calcium superoxide (P2/m, No. 10) / r²SCAN+rVV10 / shear modulus: 19.8 GPa / Young's modulus: 50.9 GPa / Poisson ratio: 0.29 / density: 2.60 g/cm³ / hydrostatic bulk modulus: 26.4 GPa / universal anisotropy index: 14
CdCl4ITl3 (C2/m, No. 12) / r²SCAN+rVV10 / shear modulus: 5 GPa / Young's modulus: 13 GPa
Ca3Cu2Al7 (R-3m) / r²SCAN / shear modulus: 52.7 GPa / Young's modulus: 127 GPa / Poisson ratio: 0.21 / density: 3.17 g/cm³ / hydrostatic bulk modulus: 71.7 GPa / universal anisotropy index: 0.05
manganese(II) thiocyanate (C2/m, No. 12) / r²SCAN+rVV10 / shear modulus: 11 GPa / Young's modulus: 29 GPa
Co2Y5 (C2/c, No. 15) / r²SCAN / shear modulus: 19.5 GPa / Young's modulus: 51.3 GPa / Poisson ratio: 0.32 / density: 5.25 g/cm³ / hydrostatic bulk modulus: 46.9 GPa / universal anisotropy index: 0.74
AsBi4Mg5Se15Y15 (R-3m, No. 166) / r²SCAN+rVV10 / shear modulus: 36 GPa / Young's modulus: 93 GPa
Ba(PF6)F (P-1) / r²SCAN / shear modulus: 15.4 GPa / Young's modulus: 39.6 GPa / Poisson ratio: 0.29 / density: 4.14 g/cm³ / hydrostatic bulk modulus: 29.9 GPa / universal anisotropy index: 0.99
shandite Rh3S2Sn2 / LDA / shear modulus: 58 GPa / Young's modulus: 151 GPa
CaLa2O6Pt (P21/c, No. 14) / r²SCAN+rVV10 / shear modulus: 59 GPa / Young's modulus: 157 GPa
P2Pd7Te2Zn (I4/mmm, No. 139) / r²SCAN / shear modulus: 41.0 GPa / Young's modulus: 111 GPa / Poisson ratio: 0.35 / density: 8.64 g/cm³ / hydrostatic bulk modulus: 121 GPa / universal anisotropy index: 0.77
AsSc2 (P4/nmm, No. 129) / r²SCAN / shear modulus: 62.3 GPa / Young's modulus: 152 GPa / Poisson ratio: 0.22 / density: 4.59 g/cm³ / hydrostatic bulk modulus: 88.8 GPa / universal anisotropy index: 0.12
C10H4I2O3 (P-1, No. 2) / r²SCAN+rVV10 / shear modulus: 6.9 GPa / Young's modulus: 17.9 GPa / Poisson ratio: 0.29 / density: 2.83 g/cm³ / hydrostatic bulk modulus: 13.2 GPa / universal anisotropy index: 4.7